PrAsS (space group Pnma) by HSE -> intrinsic c-axis conductivity per unit relaxation time (σc/τ) at room temperature 1.6 ×10¹⁸ per Ω m s, intrinsic c-axis conductivity per unit relaxation time (σc/τ) at T = 600 K 5.3 ×10¹⁸ per Ω m s, intrinsic c-axis conductivity per unit relaxation time (σc/τ) at T = 900 K 9.1 ×10¹⁸ per Ω m s
AlAsS4 (space group I222) by r2SCAN+rVV10 -> DOS effective mass md* of the conduction band 1.0 mₑ, effective DOS Nc (T = 300 K) 2.6e+19 cm⁻³, splitting between the lowest and second-lowest conduction bands 1.97 eV, effective mass of holes 2.0 mₑ, hole density-of-states effective mass 3.1 mₑ, valence-band effective DOS at room temperature 1.4e+20 cm⁻³
Fe3Pd2 intermetallic (space group I4/mmm) by LDA -> density of electronic states g(E) within roughly 0.4 eV on either side of the Fermi level 1.029 states/eV per atom, degree of spin polarisation around EF -10.34 %, maximum atom-resolved spin moment 2.664 Bohr magnetons
Ag3NbSe2S2 (space group Cmm2) by r2SCAN+rVV10 -> bulk modulus B 26 GPa
amorphous 64.9HfO2–16.9Y2O3–12.2La2O3–6.1Al2O3 (mol%) by r2SCAN+rVV10 (remark: a learned potential made the glass) -> mass density ρm 7.39 g/cc
GdCrOS2 (space group C2/m) by r²SCAN -> principal component of the electric field gradient at the gadolinium site 18.7 ×10²¹ V/m², EFG asymmetry parameter η at the Gd site 0.25, size of the Gd NMR quadrupolar coupling CQ 575 MHz, highest Gd NQR frequency 290 MHz, principal component of the electric field gradient at the oxygen site 3.55 ×10²¹ V/m², EFG asymmetry parameter η at the O site 0.12
molybdenum nitride Mo3N20 (space group I41/amd) by r²SCAN -> crystallographic density Dx 1.43 g/cc, energy relative to competing phases 225 meV atom⁻¹, energy of cohesion 4.86 eV/atom, DOS at EF 0.09 per eV per atom
ordered Sr0.0625Ca0.9375 (space group P4/mmm) by r²SCAN -> rigidity modulus 8.7 GPa, modulus of elasticity in tension 22.5 GPa, Poisson ratio (ν) 0.28, crystallographic density Dx 1.63 g/cc, incompressibility K 17.4 GPa, universal anisotropy factor AU 3.7